First-principles data

We ran r2SCAN+rVV10 on CdGa₂I₆ (R3) and found that its EFG tensor eigenvalue V_zz for Cd is -2.20 ×10²¹ V/m² and its η_Q(Cd) is 0.00.
When Ta₃CoAl₂C (Fd-3m) is calculated with r2SCAN meta-GGA, the EFG tensor eigenvalue V_zz for C is -0.45 ×10²¹ V/m² and the η_Q(C) is 0.00.
When Ta₂RuSi₂ (P4/mbm) is calculated with r2SCAN meta-GGA, the EFG tensor eigenvalue V_zz for Ta is -16.5 ×10²¹ V/m², the η_Q(Ta) is 0.37, the Ta quadrupolar coupling constant C_Q (absolute value) is 1261 MHz, the highest ν_NQR(Ta) is 266 MHz, the EFG tensor eigenvalue V_zz for Ru is -0.94 ×10²¹ V/m² and the η_Q(Ru) is 0.00.
When V₂Pd₈Sb (C2/m) is calculated with r2SCAN meta-GGA, the EFG tensor eigenvalue V_zz for V is 1.68 ×10²¹ V/m², the η_Q(V) is 0.67, the V quadrupolar coupling constant C_Q (absolute value) is 2.12 MHz, the highest ν_NQR(V) is 0.432 MHz, the EFG tensor eigenvalue V_zz for Sb is -9.16 ×10²¹ V/m² and the η_Q(Sb) is 0.81.
When Y₇AsP₅ (Cmcm) is calculated with r2SCAN meta-GGA, the EFG tensor eigenvalue V_zz for As is 7.68 ×10²¹ V/m², the η_Q(As) is 0.59, the As quadrupolar coupling constant C_Q (absolute value) is 57.8 MHz and the highest ν_NQR(As) is 30.5 MHz.
When RbH5P2O8 (C2/c) is calculated with r2SCAN meta-GGA, the EFG tensor eigenvalue V_zz for Rb is -4.22 ×10²¹ V/m², the η_Q(Rb) is 0.80, the Rb quadrupolar coupling constant C_Q (absolute value) is 13.6 MHz, the highest ν_NQR(Rb) is 7.51 MHz, the EFG tensor eigenvalue V_zz for P is 2.40 ×10²¹ V/m² and the η_Q(P) is 0.95.
We ran r2SCAN+rVV10 on NiMnTe₄ (P2/m) and found that its EFG tensor eigenvalue V_zz for Ni is 0.62 ×10²¹ V/m², its η_Q(Ni) is 0.19, its Ni quadrupolar coupling constant C_Q (absolute value) is 2.41 MHz, its highest ν_NQR(Ni) is 1.21 MHz, its EFG tensor eigenvalue V_zz for Mn is -1.08 ×10²¹ V/m² and its η_Q(Mn) is 0.80.
When Sc₂Ni₂Pd (P4/mbm) is calculated with r2SCAN meta-GGA, the EFG tensor eigenvalue V_zz for Sc is 2.04 ×10²¹ V/m², the η_Q(Sc) is 0.72, the Sc quadrupolar coupling constant C_Q (absolute value) is 10.8 MHz, the highest ν_NQR(Sc) is 2.19 MHz, the EFG tensor eigenvalue V_zz for Ni is 5.90 ×10²¹ V/m² and the η_Q(Ni) is 0.26.
We ran r2SCAN meta-GGA on Ta₂Mn₃Al (P6₃/mmc) and found that its EFG tensor eigenvalue V_zz for Ta is 7.28 ×10²¹ V/m², its η_Q(Ta) is 0.16, its Ta quadrupolar coupling constant C_Q (absolute value) is 558 MHz, its highest ν_NQR(Ta) is 119 MHz, its EFG tensor eigenvalue V_zz for Mn is -2.91 ×10²¹ V/m² and its η_Q(Mn) is 0.08.
When Mg₄MoRh₅ (P4/mmm) is calculated with r2SCAN meta-GGA, the EFG tensor eigenvalue V_zz for Mo is 3.88 ×10²¹ V/m², the η_Q(Mo) is 0.00, the Mo quadrupolar coupling constant C_Q (absolute value) is 2.07 MHz and the highest ν_NQR(Mo) is 0.620 MHz.
When MnPd₄Pt (Cmmm) is calculated with r2SCAN meta-GGA, the EFG tensor eigenvalue V_zz for Mn is -0.54 ×10²¹ V/m², the Mn quadrupolar coupling constant C_Q (absolute value) is 4.28 MHz and the highest ν_NQR(Mn) is 1.28 MHz.
When TaNbRuRh (I-4m2) is calculated with r2SCAN meta-GGA, the EFG tensor eigenvalue V_zz for Ta is -0.74 ×10²¹ V/m², the η_Q(Ta) is 0.00, the Ta quadrupolar coupling constant C_Q (absolute value) is 56.8 MHz, the highest ν_NQR(Ta) is 12.2 MHz, the EFG tensor eigenvalue V_zz for Nb is 0.67 ×10²¹ V/m² and the η_Q(Nb) is 0.00.
When AlB2-type scandium diboride (P6/mmm) is calculated with r2SCAN meta-GGA, the EFG tensor eigenvalue V_zz for Sc is 1.13 ×10²¹ V/m², the η_Q(Sc) is 0.00, the Sc quadrupolar coupling constant C_Q (absolute value) is 6.03 MHz, the highest ν_NQR(Sc) is 1.29 MHz, the EFG tensor eigenvalue V_zz for B is 0.52 ×10²¹ V/m² and the η_Q(B) is 0.00.
We ran r2SCAN+rVV10 on NaCePu₂Se₄ (P2/m) and found that its EFG tensor eigenvalue V_zz for Na is 0.09 ×10²¹ V/m², its η_Q(Na) is 0.40, its Na quadrupolar coupling constant C_Q (absolute value) is 0.238 MHz and its highest ν_NQR(Na) is 0.122 MHz.
When RaCaMgBi2 (Cmc21) is calculated with r2SCAN+rVV10, the EFG tensor eigenvalue V_zz for Mg is 0.84 ×10²¹ V/m², the η_Q(Mg) is 0.77, the Mg quadrupolar coupling constant C_Q (absolute value) is 4.04 MHz and the highest ν_NQR(Mg) is 1.11 MHz.
We ran r2SCAN meta-GGA on ScAu₈Zn₂ (C2/m) and found that its EFG tensor eigenvalue V_zz for Sc is -1.05 ×10²¹ V/m², its η_Q(Sc) is 0.19, its Sc quadrupolar coupling constant C_Q (absolute value) is 5.60 MHz, its highest ν_NQR(Sc) is 1.20 MHz, its EFG tensor eigenvalue V_zz for Zn is 1.99 ×10²¹ V/m² and its η_Q(Zn) is 0.27.
When IrPdSi (Pnma) is calculated with r2SCAN meta-GGA, the EFG tensor eigenvalue V_zz for Pd is 2.07 ×10²¹ V/m², the η_Q(Pd) is 0.67, the Pd quadrupolar coupling constant C_Q (absolute value) is 33.1 MHz, the highest ν_NQR(Pd) is 9.23 MHz, the EFG tensor eigenvalue V_zz for Si is -2.84 ×10²¹ V/m² and the η_Q(Si) is 0.40.
When MgTa₃S₆ (P6₃22) is calculated with r2SCAN meta-GGA, the EFG tensor eigenvalue V_zz for Mg is -0.74 ×10²¹ V/m², the η_Q(Mg) is 0.00, the Mg quadrupolar coupling constant C_Q (absolute value) is 3.58 MHz, the highest ν_NQR(Mg) is 1.07 MHz, the EFG tensor eigenvalue V_zz for S is 2.06 ×10²¹ V/m² and the η_Q(S) is 0.94.
We ran r2SCAN meta-GGA on Pd₃AuSb (C2/c) and found that its EFG tensor eigenvalue V_zz for Sb is 4.00 ×10²¹ V/m², its η_Q(Sb) is 0.70, its Sb quadrupolar coupling constant C_Q (absolute value) is 52.5 MHz and its highest ν_NQR(Sb) is 14.6 MHz.
We ran r2SCAN meta-GGA on CaBiO2At (I4mm) and found that its EFG tensor eigenvalue V_zz for At is 15.6 ×10²¹ V/m² and its η_Q(At) is 0.00.
When Sr₃FeTa₂O₉ (C2/m) is calculated with r2SCAN+U, the EFG tensor eigenvalue V_zz for Fe is 18.0 ×10²¹ V/m², the η_Q(Fe) is 0.14, the EFG tensor eigenvalue V_zz for Ta is 3.16 ×10²¹ V/m², the η_Q(Ta) is 0.41, the Ta quadrupolar coupling constant C_Q (absolute value) is 242 MHz and the highest ν_NQR(Ta) is 51.0 MHz.
We ran r2SCAN meta-GGA on CoPd₅Pt₆ (Immm) and found that its EFG tensor eigenvalue V_zz for Co is -3.23 ×10²¹ V/m², its Co quadrupolar coupling constant C_Q (absolute value) is 32.8 MHz and its highest ν_NQR(Co) is 7.03 MHz.
When CaPdZn (P-62m) is calculated with r2SCAN meta-GGA, the EFG tensor eigenvalue V_zz for Ca is -1.08 ×10²¹ V/m², the η_Q(Ca) is 0.26, the Ca quadrupolar coupling constant C_Q (absolute value) is 1.07 MHz, the highest ν_NQR(Ca) is 0.227 MHz, the EFG tensor eigenvalue V_zz for Zn is -1.85 ×10²¹ V/m² and the η_Q(Zn) is 0.90.
When Rb₂HgCl₂F₂ (I4/mmm) is calculated with r2SCAN+rVV10, the EFG tensor eigenvalue V_zz for Rb is 1.51 ×10²¹ V/m², the η_Q(Rb) is 0.00, the Rb quadrupolar coupling constant C_Q (absolute value) is 4.89 MHz, the highest ν_NQR(Rb) is 2.44 MHz, the EFG tensor eigenvalue V_zz for Cl is 12.3 ×10²¹ V/m² and the η_Q(Cl) is 0.00.
We ran r2SCAN meta-GGA on BiInMoO₆ (P-31c) and found that its EFG tensor eigenvalue V_zz for O is -3.32 ×10²¹ V/m², its η_Q(O) is 0.84, its O quadrupolar coupling constant C_Q (absolute value) is 2.05 MHz and its highest ν_NQR(O) is 0.557 MHz.
We ran r2SCAN meta-GGA on La₂YTaO₇ (Cmcm) and found that its EFG tensor eigenvalue V_zz for Ta is 25.3 ×10²¹ V/m², its η_Q(Ta) is 0.59, its Ta quadrupolar coupling constant C_Q (absolute value) is 1943 MHz and its highest ν_NQR(Ta) is 401 MHz.
When Ca₃AlN₃ (Cmce) is calculated with r2SCAN meta-GGA, the EFG tensor eigenvalue V_zz for Al is 1.73 ×10²¹ V/m², the η_Q(Al) is 0.38, the Al quadrupolar coupling constant C_Q (absolute value) is 6.15 MHz and the highest ν_NQR(Al) is 1.80 MHz.
We ran r2SCAN+rVV10 on C2H8CuMoN2O4 (P21/c) and found that its EFG tensor eigenvalue V_zz for Cu is -11.1 ×10²¹ V/m², its η_Q(Cu) is 0.12, its Cu quadrupolar coupling constant C_Q (absolute value) is 59.1 MHz, its highest ν_NQR(Cu) is 29.6 MHz, its EFG tensor eigenvalue V_zz for Mo is 3.38 ×10²¹ V/m² and its η_Q(Mo) is 0.81.
When Tb₃Co₄Sn₁₃ (Pm-3n) is calculated with r2SCAN meta-GGA, the EFG tensor eigenvalue V_zz for Co is 0.75 ×10²¹ V/m², the η_Q(Co) is 0.00, the Co quadrupolar coupling constant C_Q (absolute value) is 7.60 MHz and the highest ν_NQR(Co) is 1.63 MHz.
We ran r2SCAN meta-GGA on LiAgS (Fddd) and found that its EFG tensor eigenvalue V_zz for S is -6.34 ×10²¹ V/m², its η_Q(S) is 0.36, its S quadrupolar coupling constant C_Q (absolute value) is 10.6 MHz and its highest ν_NQR(S) is 5.43 MHz.
We ran r2SCAN+U on FrZnVF₆ (Imma) and found that its EFG tensor eigenvalue V_zz for V is -8.58 ×10²¹ V/m², its η_Q(V) is 0.10, its V quadrupolar coupling constant C_Q (absolute value) is 10.8 MHz and its highest ν_NQR(V) is 2.31 MHz.
When ZrZn8 (I4/mmm) is calculated with r2SCAN meta-GGA, the EFG tensor eigenvalue V_zz for Zr is -0.90 ×10²¹ V/m², the η_Q(Zr) is 0.00, the Zr quadrupolar coupling constant C_Q (absolute value) is 3.84 MHz and the highest ν_NQR(Zr) is 1.15 MHz.